Simulation summary

r2SCAN meta-GGA gives monoclinic Gd2Ti4O11 (C2/c, No. 15) (at 300 K) a lattice thermal conductivity of 3.1 W/(m K), an isotopically pure lattice thermal conductivity of 3.1 W/(m K), a lattice thermal conductivity in 100 nm grains of 2.3 W/(m K), a lattice thermal diffusivity of 1.2 mm²/s, an isochoric heat capacity of 2.63 MJ/(m³ K) and a heat capacity weighted anharmonic linewidth percent of frequency of 3.0.
HSE06 hybrid DFT predicts that a Te vacancy in orthorhombic CdZn4Te4Se (Imm2, No. 44) (site 4d at 0 0.1 0.28) has a transition level above valence band (+2/0) of 0.88 eV, a transition level below conduction band (+2/0) of 1.15 eV, a transition level above valence band (0/-2) of 1.75 eV and a transition level below conduction band (0/-2) of 0.28 eV.
r2SCAN meta-GGA predicts that orthorhombic Sc6Cu2Sn (Immm, No. 71) has a Curie Weiss temperature of 7.0 K.
r2SCAN meta-GGA gives trigonal Ba3CaP2N6 (P-3m1, No. 164) (remark: elastically unstable) an elastic constant (C11) of 168 GPa, an elastic constant (C12) of 55.4 GPa, an elastic constant (C13) of 40.6 GPa, an elastic constant (C33) of 84.4 GPa, an elastic constant (C44) of -26.7 GPa and an elastic constant (C14) of -7.4 GPa.
HSE06 hybrid DFT gives monoclinic Sn3V4O16 (C2/m, No. 12) a calculated band gap of 2.16 eV.
r2SCAN meta-GGA gives hexagonal Ba2Pd12Si7 (P-6, No. 174) a plasma frequency of 2.51 eV, a rms Fermi velocity of 3.13 ×10⁵ m/s, a resistivity times mean free path of 26.6 ×10⁻¹⁶ Ω m², a lowest plasma frequency of 2.08 eV, a highest plasma frequency of 3.21 eV and a resistivity times mean free path along best axis of 17.8 ×10⁻¹⁶ Ω m².
HSE06 hybrid DFT predicts that Sr3AsBr3 (Pm-3m) (remark: doubtful: it includes the strain energy of another functional's geometry) has a formation energy of -2.05 eV per atom.
r²SCAN+rVV10 predicts that a ZnO(10-10) [P6_3mc]/Ca2GeO4(100) [Pnma] junction has a work of separation of 1.62 J/m², a shortest distance across of 2.02 Å and an interface dipole of 2.11 eV.